Computed values

Compound  Space group  System  Method  Result
BaPr3Cu4  R-3m  element: Ba  a learned potential, harmonic, on a structure that the potential relaxed and DFT didn't  upper-to-lower edge frequency ratio of the lowest phonon band gap (machine-learning potential, 1 if no gap) 1; zero-point vibrational energy (ZPVE) from a machine-learning interatomic potential 20.1 meV atom⁻¹; vibrational contribution to the entropy at T = 298 K (ML potential) 360.0 J/(mol K); average vibrational frequency of Ba from a machine-learning potential 55 cm⁻¹; MLIP-predicted per-axis RMS thermal displacement of Ba atoms at 298 K 0.158 angstrom
Ni12Al3Sn  No. 123  -  r2SCAN meta-GGA  energy above the hull (EAH) 10 meV atom⁻¹; atomisation energy per atom 4.71 eV atom⁻¹; total density of states (TDOS) at EF 0.56 per eV per atom; band-structure Sommerfeld coefficient γ_band 21.3 mJ/(mol K²); density ρ 8.25 g cm⁻³; ΔHf (incl. SOC) -0.342 eV atom⁻¹